Computed values

| crystal | space group | case | measured | method | remark | result |
|---|---|---|---|---|---|---|
| VPdPt | Pmmm | 1 + 1 superlattice | - | vdW-DF-cx | - | mean density of states in a window of roughly ±0.4 eV centred on EF 0.782 states/eV per atom |
| HfMn4Zn | F-43m | - | - | PBEsol+SOC | - | mean density of states in a window of roughly ±0.4 eV centred on EF 1.245 states/eV per atom |
| triclinic WCuO4 | P-1 | In atom occupying a W lattice site (In_W), 1 in 4 | - | DFT (PBEsol) | not the ground state | mean density of states in a window of roughly ±0.4 eV centred on EF 0.310 states/eV per atom; DOS spin polarization near EF -22.21 %; total spin magnetic moment of the cell 1.059 Bohr magnetons; largest local magnetic moment (spin contribution) 0.795 Bohr magnetons |
| Sn4Ge7C5 | Pm | - | - | hybrid DFT (HSE06) | - | mean density of states in a window of roughly ±0.4 eV centred on EF 0.201 states/eV per atom |
| WNb2TaSe8 | Pmm2 | - | - | rev-vdW-DF2 | - | mean density of states in a window of roughly ±0.4 eV centred on EF 0.611 states/eV per atom |
| B20 AlPd | - | Mg atom occupying a Pd lattice site (Mg_Pd), 25% Mg | - | DFT (r2SCAN) | - | mean density of states in a window of roughly ±0.4 eV centred on EF 0.246 states/eV per atom |
| CuAl2-type NiZr2 | - | - | - | LAK | - | mean density of states in a window of roughly ±0.4 eV centred on EF 1.024 states/eV per atom |
| TaHf4SSe9 | P1 | neutral Se vacancy defect (Vac_Se) (site 9 of 9), 30-atom cell | - | optB88-vdW | - | mean density of states in a window of roughly ±0.4 eV centred on EF 0.255 states/eV per atom |
| orthorhombic CoMnSi | Pnma | +2% uniaxial strain along [010] | unstrained CoMnSi (TiNiSi type, Pnma): ordered moment 3 μB (for Mn, approximate) | DFT (r2SCAN) | - | mean density of states in a window of roughly ±0.4 eV centred on EF 0.297 states/eV per atom; DOS spin polarization near EF 4.13 %; largest local magnetic moment (spin contribution) 3.445 Bohr magnetons; energy relative to the unstrained structure 2.817 meV/atom; tension-positive uniaxial stress 3.887 GPa |
| MnHf6As2 | P31m | - | - | hybrid DFT (HSE06) | - | mean density of states in a window of roughly ±0.4 eV centred on EF 0.432 states/eV per atom; DOS spin polarization near EF -5.77 %; largest local magnetic moment (spin contribution) 2.936 Bohr magnetons |
| NbS2 | P63/mmc | -1% uniaxial strain along [11-20] | - | HSE06+D3(BJ) | - | mean density of states in a window of roughly ±0.4 eV centred on EF 0.459 states/eV per atom; energy relative to the unstrained structure 1.035 meV/atom; tension-positive uniaxial stress -2.009 GPa |
| Ta4CoSi | I422 | - | - | r²SCAN+SOC | - | mean density of states in a window of roughly ±0.4 eV centred on EF 0.781 states/eV per atom |
| Pd8PtSr3 | C2/m | - | - | vdW-DF2 | - | mean density of states in a window of roughly ±0.4 eV centred on EF 0.627 states/eV per atom |
| Mn5Si3-type Y5Si3 | - | Bi atom occupying a Si lattice site (Bi_Si), 1 in 12 | - | DFT (LDA) | - | mean density of states in a window of roughly ±0.4 eV centred on EF 0.693 states/eV per atom |
| Zr3Pd2Ni2Bi2Sb2 | Pm | - | - | hybrid DFT (HSE06) | - | mean density of states in a window of roughly ±0.4 eV centred on EF 0.302 states/eV per atom |
| Chevrel-phase Mo6YS8 | R-3 | neutral Y self-interstitial (Y_i), 30-atom cell | - | hybrid DFT (HSE06) | doubtful: the average over energy may be far from the value at the Fermi level itself, and can even change the other way | mean density of states in a window of roughly ±0.4 eV centred on EF 0.139 states/eV per atom |
| AuPt5 | P4/mmm | Ni atom occupying a Pt lattice site (Ni_Pt) (site 3 of 3), 10% Ni | - | DFT (PBEsol) | - | mean density of states in a window of roughly ±0.4 eV centred on EF 1.252 states/eV per atom; DOS spin polarization near EF -11.34 %; total spin magnetic moment of the cell 1.399 Bohr magnetons; largest local magnetic moment (spin contribution) 0.638 Bohr magnetons |
| Cu2Y2P3 | P-1 | - | - | hybrid DFT (HSE06) | doubtful: the average over energy may be far from the value at the Fermi level itself, and can even change the other way | mean density of states in a window of roughly ±0.4 eV centred on EF 0.056 states/eV per atom |
| NbB2F8 | C2/m | on the lattice of VB2F8 | - | rev-vdW-DF2 | - | mean density of states in a window of roughly ±0.4 eV centred on EF 0.743 states/eV per atom |
| CdPd3 | P63/mmc | - | - | hybrid DFT (HSE06) | - | mean density of states in a window of roughly ±0.4 eV centred on EF 0.590 states/eV per atom |
| NiSn4 | Fmmm | - | - | DFT (r2SCAN) | - | mean density of states in a window of roughly ±0.4 eV centred on EF 0.438 states/eV per atom; highest zone-center phonon frequency of the computed cell 182.9 1/cm |
| AgCu5Sc4 | Amm2 | - | - | DFT (r2SCAN) | - | mean density of states in a window of roughly ±0.4 eV centred on EF 0.588 states/eV per atom; Sc2Ag3–Sc2Cu3 mixing energy (I4/mmm endmembers as reference) 19.28 meV/atom |
| Al3Cu8CoTi4 | P4/mmm | at 8 GPa | - | PBEsol+SOC | - | mean density of states in a window of roughly ±0.4 eV centred on EF 0.784 states/eV per atom; largest local magnetic moment (spin contribution) 1.218 Bohr magnetons; max. abs. orbital moment on a single atom 0.093 Bohr magnetons |
| Pt4V | C2/m | on the lattice of VAu4 | - | DFT (r2SCAN) | - | mean density of states in a window of roughly ±0.4 eV centred on EF 1.258 states/eV per atom |
| IrNb | Pmma | vanadium atom occupying a Nb lattice site (site 2 of 2), 1 in 12 | - | hybrid DFT (HSE06) | - | mean density of states in a window of roughly ±0.4 eV centred on EF 0.658 states/eV per atom |
| Nb4BaLi3O12 | Im-3 | neutral O vacancy defect (Vac_O), 40-atom cell | - | hybrid DFT (HSE06) | - | mean density of states in a window of roughly ±0.4 eV centred on EF 0.148 states/eV per atom |
| SnZnIrSr | R3m | - | - | MS1 | - | mean density of states in a window of roughly ±0.4 eV centred on EF 0.425 states/eV per atom |
| RbKF4 | Cmmm | - | - | hybrid DFT (HSE06) | doubtful: the average over energy may be far from the value at the Fermi level itself, and can even change the other way | mean density of states in a window of roughly ±0.4 eV centred on EF 0.831 states/eV per atom |
| AgMg3Ba2 | R-3m | - | - | sX-LDA | - | mean density of states in a window of roughly ±0.4 eV centred on EF 0.791 states/eV per atom |
| Ir2RuWO8 | Cmm2 | neutral O vacancy defect (Vac_O) (site 2 of 4), 24-atom cell | - | DFT (r2SCAN) | - | mean density of states in a window of roughly ±0.4 eV centred on EF 0.419 states/eV per atom |
| GaIr2Y5 | Fmmm | Hf atom occupying an Y lattice site (Hf_Y) (3-fold site), 1 in 20 | - | hybrid DFT (HSE06) | - | mean density of states in a window of roughly ±0.4 eV centred on EF 0.764 states/eV per atom |
| NiPt6Fe5 | Cmmm | - | - | DFT (r2SCAN) | - | mean density of states in a window of roughly ±0.4 eV centred on EF 0.595 states/eV per atom; DOS spin polarization near EF -54.92 %; largest local magnetic moment (spin contribution) 3.442 Bohr magnetons |